{"compound": "monoclinic AmGd3S6", "space_group": "P21/m", "method": "r²SCAN", "volume [Å³ per atom]": 24.2}